Simulation summary

formula & symmetry & case & theory & result \\
\hline
WIr$_{2}$ & Pnma & (010) slab & DFT-r2SCAN & H adsorption energy (r2SCAN) -0.74 eV; r2SCAN-calculated adsorption energy E$_{ads}$ for OH -1.104 eV; r²SCAN adsorption energy difference ΔE_H − ΔE_OH 0.37 eV \\
Pd$_{13}$S$_{2}$ & P$\bar{1}$ & (001) slab & DFT-r2SCAN & H adsorption energy (r2SCAN) -0.55 eV; r2SCAN-calculated adsorption energy E$_{ads}$ for CO -1.943 eV; r²SCAN adsorption energy difference ΔE_H − ΔE_CO 1.40 eV \\